Simulation summary

Ag2 Hg1 Se3 Sn1 Te1 (Cm)
functional: r2SCAN
unit cell volume: 472.3 Å³
number of formula units Z: 2

Al1 Co2 Zr1 (Fm-3m)
functional: r2SCAN
conventional cell volume: 224.8 Å³
number of formula units Z: 4
volume per atom: 14.05 Å³

Ca2 Mg1 P2 (Cmc2$_1$)
functional: r2SCAN
conventional cell volume: 471.4 Å³
number of formula units Z: 4
volume per atom: 23.57 Å³

Cu1 In2 Ni3 (P-6m2)
functional: r2SCAN
cell volume: 83.24 Å³
number of formula units Z: 1

C1 Hf2 Mg1 (R3m)
functional: SevenNet-0 (machine-learned potential)
conventional cell volume (hexagonal axes): 223.4 Å³
number of formula units Z: 3

Al4 As5 B2 Sb1 (P3m1)
functional: SevenNet-0 (machine-learned potential)
cell volume (Z = 1): 250.6 Å³
volume per atom: 20.88 Å³

O5 Pb2 W1 (Pnma)
functional: PBE
cell volume (32 atoms): 479.0 Å³

S6 Se1 Zn7 (R3m)
functional: r2SCAN+D3(BJ)
unit cell volume (hexagonal axes): 827.7 Å³
number of atoms in the cell: 42